Computed values

r²SCAN run on Ga3AlN4 [Cm] finished: hole Fröhlich mass = 2.0 m_0, Fröhlich-model mass m* of conduction electrons = 0.22 m_0